DFT results

HSE06 gives the point defect V_Mg in MgZn₇Se₈ (space group F-43m, #216) (remark: further charges may be stable) an emission FWHM at room temperature for electron capture in charge state -1 of 0.31 eV.

r2SCAN with HSE06 band edges gives Ta on Zn's site in ZnTa2O6 (space group P42/mnm) a spectral width of the emission at room temperature (h⁺ capture, initial q = +2) of 0.69 eV.

r2SCAN with HSE06 band edges gives the point defect S_F in rhombohedral YOF (space group R-3m, #166) (remark: further charges may be stable) an emission FWHM at room temperature for electron capture in charge state 0 of 0.67 eV.

r2SCAN with HSE06 band edges gives the point defect V_N in BaSi₆ON₈ (space group Imm2, #44) (4c position, (x, y, z) = (0.23, 0, 0.44)) (remark: further charges may be stable) a spectral width of the emission at room temperature (h⁺ capture, initial q = 0) of 0.69 eV.

DD-RSH-CAM predicts that the point defect Liᵢ in beta-YF₃ (remark: further charges may be stable) has a spectral width of the emission at room temperature (h⁺ capture, initial q = 0) of 0.78 eV.

r2SCAN+rVV10 with HSE06 band edges predicts that S on Se's site in trigonal Se (space group P3121) has a spectral width of the emission at room temperature (h⁺ capture, initial q = -2) of 0.31 eV.

r2SCAN+rVV10 with HSE06 band edges predicts that the point defect Al_Zr in Cs₂Ac₂ZrSe₆ (space group C2/m, #12) has an emission FWHM at room temperature for electron capture in charge state 0 of 0.49 eV.

r2SCAN+rVV10 with HSE06 band edges gives a vanadium substitutional on magnesium in MgCdSe₂ (space group P3m1, #156) a spectral width of the emission at room temperature (h⁺ capture, initial q = 0) of 0.37 eV.

r2SCAN with HSE06 band edges predicts that the point defect Al_Ge in rutile GeO₂ (remark: further charges may be stable) has an emission FWHM at room temperature for electron capture in charge state 0 of 0.66 eV.

r2SCAN with HSE06 band edges gives the point defect Si_N in Sn₂O(CN₂) (space group Pccn, #56) an emission FWHM at room temperature for electron capture in charge state 0 of 0.45 eV.

r2SCAN with HSE06 band edges predicts that the point defect V_O in Ba₅Re₃O₁₅Cl (space group P6₃cm, #185) (12d site (0.13, 0.39, 0.94)) (remark: further charges may be stable) has a spectral width of the emission at room temperature (h⁺ capture, initial q = +1) of 0.69 eV.

r2SCAN with HSE06 band edges gives Li on Zn's site in ZnGa2Se4 (space group P-42m) (remark: further charges may be stable) an emission FWHM at room temperature for electron capture in charge state 0 of 0.41 eV.